{"formula": "CsNa3S10", "sg": "P21/c", "xc": "HSE06", "mean atomic volume [Å^3/atom]": 28}
{"formula": "MnGaMoO6", "sg": "P42nm", "case": "at 600 K", "xc": "r2SCAN+U", "frequency at 50% cumulative lattice thermal conductivity for 100 nm grains [cm^-1]": 115, "frequency at 90% cumulative lattice thermal conductivity for 100 nm grains [cm^-1]": 270}
{"formula": "C26H16CuN4O4", "sg": "P-1", "xc": "r2SCAN+rVV10", "m(Cu) [μ_B]": 0.64}
{"formula": "Ca2CuAs2", "sg": "C2/m", "xc": "r2SCAN", "DOS at the Fermi level [per eV per atom]": 0.066}
{"formula": "K2CoWO2(PO4)2", "sg": "P41212", "xc": "r2SCAN+U shifted to the HSE06 gap", "long-wavelength index of refraction": 1.76, "ε∞": 3.09, "589 nm refractive index": 1.80, "Δn (long-wavelength limit)": 0.051, "birefringence Δn at 589 nm": 0.061, "Abbe number": 25}
{"formula": "Ca3Au", "sg": "Pnma", "xc": "r2SCAN", "average atomic basin volume of calcium from Bader analysis [Å³]": 21.9, "average atomic basin volume of gold from Bader analysis [Å³]": 65.9}
{"formula": "SrBiO3", "sg": "R3", "xc": "r2SCAN", "K/G": 2.62, "vl [km/s]": 4.54, "transverse sound velocity [km/s]": 2.28, "average speed of sound [km/s]": 2.56, "Debye temp. [K]": 300, "minimum phonon thermal conductivity [W/m·K]": 0.78}
{"formula": "monoclinic HfO2", "sg": "P21/c", "case": "Nb-vacancy pair (Nb_Hf–V_O)", "xc": "HSE06", "complex binding energy ((Nb_Hf-V_O)^3- formed from Nb_Hf^- + V_O^2-, energy released on pairing) [eV]": 0.60}
{"formula": "Y2CuInTe4", "sg": "Cmcm", "xc": "r2SCAN+rVV10", "closest Cu–Te contact distance [Å]": 2.62, "closest Y–Te contact distance [Å]": 3.02, "closest In–Te contact distance [Å]": 3.30}
{"formula": "double perovskite Ca3ReO6", "xc": "r2SCAN", "mean net atomic charge of Ca from Bader analysis [e]": 1.59, "mean net atomic charge of Re from Bader analysis [e]": 2.86, "mean net atomic charge of O from Bader analysis [e]": -1.27}
{"formula": "NbNiGa", "sg": "F-43m", "xc": "r2SCAN", "one-dimensional rms displacement of Nb atoms at 298 K [Å]": 0.058, "one-dimensional rms displacement of Ni atoms at 298 K [Å]": 0.061, "one-dimensional rms displacement of Ga atoms at 298 K [Å]": 0.066}
{"formula": "NbN", "sg": "I41md", "xc": "r2SCAN", "ε∞": 22.2, "ionic contribution to the dielectric constant": 2.88, "RI": 4.71, "double refraction": 0.267, "normal-incidence reflectance below the band gap": 0.422, "αel [Å³ per formula unit]": 4.55}
{"formula": "Cd4Te3Se", "sg": "Pmm2", "xc": "r2SCAN+rVV10", "vibrational contribution to the free energy at 50 K [meV per atom]": 17, "vibrational contribution to the free energy at 100 K [meV per atom]": 9, "vibrational contribution to the free energy at 200 K [meV per atom]": -23, "vibrational contribution to the free energy at 298 K [meV per atom]": -66, "vibrational contribution to the free energy at 600 K [meV per atom]": -242, "vibrational contribution to the free energy at 1000 K [meV per atom]": -536}
{"formula": "NiGe (001)/BaO (100) interface", "xc": "r2SCAN+rVV10", "remark": "this method failed a lab check: work of separation", "work per unit area to separate the interface into two free surfaces [J/m²]": 0.97}
{"formula": "Zr2CuAg", "sg": "P4mm", "xc": "r2SCAN", "4d orbital population per Zr atom (occupied states)": 3.1, "centroid of the occupied Zr 4d PDOS (EF = 0) [eV]": -1.66, "3d orbital population per Cu atom (occupied states)": 9.7, "centroid of the occupied Cu 3d PDOS (EF = 0) [eV]": -3.23, "4d orbital population per Ag atom (occupied states)": 9.7, "centroid of the occupied Ag 4d PDOS (EF = 0) [eV]": -5.59}
{"formula": "BiBO3", "sg": "R-3c", "xc": "r2SCAN shifted to the HSE06 gap", "absorption threshold for vertical transitions at α = 1 μm⁻¹ [eV]": 4.47, "theoretical optical absorption onset relative to Eg [eV]": 0.76, "absorption threshold for vertical transitions at α = 10 μm⁻¹ [eV]": 4.54, "direct-transition absorption coefficient α(589 nm) [per μm]": 0.00, "η_max of an ideal 0.5 μm thick solar cell (direct transitions only) [%]": 0.0}